Simulation summary

Compound; Symmetry; Theory; Fermi-level density of states [per eV per atom]
Mg3Pd12Te; No. 123; r²SCAN; 0.91
Ni5PtTe12; No. 12; r2SCAN+rVV10; 0.46
YNiRhGe2; No. 119; r²SCAN; 0.49
hcp Ag; No. 194; r²SCAN; 0.27
AuSn3; No. 139; r²SCAN; 0.34
Sr2Ca3Mg4; No. 164; r²SCAN; 0.91
Pd2CuSn; Fm-3m; r²SCAN; 0.36
Cu11Ga9; No. 12; r²SCAN; 0.23
GdScGeH; No. 139; r²SCAN; 0.31
Ti2Pd3; No. 63; r²SCAN; 0.67
W5MnIr6; No. 71; r²SCAN; 0.42
ScAl8; I4/mmm; r²SCAN; 0.43
HfMn6Si6; P6/mmm; r²SCAN; 0.21
BaAc2Tl3; No. 123; r²SCAN; 0.74
TiCoRuSn; F-43m; r²SCAN; 0.37
RuV4S8; No. 194; r²SCAN; 0.24
Sr4GaAl3; No. 25; r²SCAN; 0.78
CrRh6Ir2; No. 12; r²SCAN; 1.07
CaYAuSi3; No. 69; r²SCAN; 0.37
Ni12SiSb3; No. 123; r²SCAN; 0.77
YPd5Al2; No. 139; r²SCAN; 0.24
Ni2Pt6Au; No. 12; r²SCAN; 0.64
NiPt; Pmmn; r²SCAN; 1.11
NiPd2Ga8; C2/m; r²SCAN; 0.26
Pt2PdIn; No. 119; r²SCAN; 0.51
Ni3Ga; No. 139; r²SCAN; 1.34
Pt9AgGa2; No. 123; r²SCAN; 0.94
BiIn2TeO8; No. 65; r²SCAN; 0.11
LaAuSn; No. 194; r²SCAN; 0.23
Ti2V3Ru; No. 166; r²SCAN; 0.61
CrCu7; Fm-3m; r²SCAN; 0.33
Y6Ga2O; No. 14; r²SCAN; 0.41